| formula | space group | theory | result |
|---|---|---|---|
| LaScPt2Ga | I-4m2 | r²SCAN | La 5d contribution to N(E_F) in states per eV per La atom 0.94; La 4f contribution to N(E_F) in states per eV per La atom 0.13; Sc 3d contribution to N(E_F) in states per eV per Sc atom 1.04; Pt 5d contribution to N(E_F) in states per eV per Pt atom 0.27; Ga 4s contribution to N(E_F) in states per eV per Ga atom 0.062; Ga 4p contribution to N(E_F) in states per eV per Ga atom 0.80 |
| MgPtAgIn | #216 | r²SCAN | Pt 5d contribution to N(E_F) in states per eV per Pt atom 0.23; Ag 4d contribution to N(E_F) in states per eV per Ag atom 0.043; In 5s contribution to N(E_F) in states per eV per In atom 0.084; In 5p contribution to N(E_F) in states per eV per In atom 0.47 |